DFT results

Formula	Symmetry	Case	Method	Remark	Result
Ca2AgScTe4	P2/m	electrons	r2SCAN with spin–orbit coupling	The undoped crystal's own electrons and holes change the coefficient by 10 μV/K or more up to 10¹⁹ per cm³ at 600 K and up to 10²⁰ at 900 K, and the second set's often at heavier doping and lower temperature too. Those values hang on the gap, and on giving electrons and holes the same relaxation time. r2SCAN usually makes a gap too narrow. HSE06 gives these bands a gap of 0.77 eV	Seebeck coefficient α for a doping density of 1e+18/cm³ at 600 K -99 μV/K; Seebeck coefficient α for a doping density of 1e+19/cm³ at 600 K -326 μV/K; Seebeck coefficient α for a doping density of 1e+20/cm³ at 600 K -184 μV/K; Seebeck coefficient α for a doping density of 1e+21/cm³ at 600 K -49 μV/K
orthorhombic Al<sub>2</sub>Ba<sub>3</sub>P<sub>4</sub>	#62	n-type carriers	r2SCAN with spin–orbit coupling	-	Seebeck coefficient α for a doping density of 1e+18/cm³ at 600 K -663 μV/K; Seebeck coefficient α for a doping density of 1e+19/cm³ at 600 K -465 μV/K; Seebeck coefficient α for a doping density of 1e+20/cm³ at 600 K -274 μV/K; Seebeck coefficient α for a doping density of 1e+21/cm³ at 600 K -104 μV/K
YbZn2Sb2	P-3m1	electrons	r2SCAN with spin–orbit coupling	The undoped crystal's own electrons and holes change the coefficient by 10 μV/K or more up to 10²⁰ per cm³ at 300 K, up to 10²¹ at 600 K and up to 10²¹ at 900 K, and the second set's often at heavier doping and lower temperature too. Those values hang on the overlap, and on giving electrons and holes the same relaxation time. r2SCAN can close a real gap	Seebeck coefficient α for a doping density of 1e+18/cm³ at 600 K -63 μV/K; Seebeck coefficient α for a doping density of 1e+19/cm³ at 600 K -63 μV/K; Seebeck coefficient α for a doping density of 1e+20/cm³ at 600 K -62 μV/K; Seebeck coefficient α for a doping density of 1e+21/cm³ at 600 K -53 μV/K
spinel Sc<sub>2</sub>MgS<sub>4</sub>	-	n-type carriers	HSE06 with spin–orbit coupling	-	Seebeck coefficient α for a doping density of 1e+18/cm³ at 600 K -538 μV/K; Seebeck coefficient α for a doping density of 1e+19/cm³ at 600 K -344 μV/K; Seebeck coefficient α for a doping density of 1e+20/cm³ at 600 K -183 μV/K; Seebeck coefficient α for a doping density of 1e+21/cm³ at 600 K -87 μV/K
rhombohedral GaZr<sub>2</sub>P<sub>3</sub>O<sub>12</sub>	#167	hole transport	r2SCAN with spin–orbit coupling	The holes are so heavy that they may hop rather than move in bands, which the calculation assumes	Seebeck coefficient α for a doping density of 1e+18/cm³ at 600 K 758 μV/K; Seebeck coefficient α for a doping density of 1e+19/cm³ at 600 K 560 μV/K; Seebeck coefficient α for a doping density of 1e+20/cm³ at 600 K 361 μV/K; Seebeck coefficient α for a doping density of 1e+21/cm³ at 600 K 156 μV/K
monoclinic Zn<sub>2</sub>P<sub>2</sub>S<sub>6</sub>	#12	hole transport	r2SCAN with spin–orbit coupling	-	Seebeck coefficient α for a doping density of 1e+18/cm³ at 600 K 661 μV/K; Seebeck coefficient α for a doping density of 1e+19/cm³ at 600 K 463 μV/K; Seebeck coefficient α for a doping density of 1e+20/cm³ at 600 K 269 μV/K; Seebeck coefficient α for a doping density of 1e+21/cm³ at 600 K 96 μV/K
Mg2TaN3	C2/m	electrons	r2SCAN with spin–orbit coupling	-	Seebeck coefficient α for a doping density of 1e+18/cm³ at 600 K -509 μV/K; Seebeck coefficient α for a doping density of 1e+19/cm³ at 600 K -315 μV/K; Seebeck coefficient α for a doping density of 1e+20/cm³ at 600 K -153 μV/K; Seebeck coefficient α for a doping density of 1e+21/cm³ at 600 K -79 μV/K
rhombohedral ordered Hg<sub>0.2</sub>Cd<sub>0.8</sub>Se	#160	n-type carriers	r2SCAN with spin–orbit coupling	The undoped crystal's own electrons and holes change the coefficient by 10 μV/K or more up to 10¹⁸ per cm³ at 900 K, and the second set's often at heavier doping and lower temperature too. Those values hang on the gap, and on giving electrons and holes the same relaxation time. r2SCAN usually makes a gap too narrow. HSE06 gives these bands a gap of 0.86 eV	Seebeck coefficient α for a doping density of 1e+18/cm³ at 600 K -243 μV/K; Seebeck coefficient α for a doping density of 1e+19/cm³ at 600 K -100 μV/K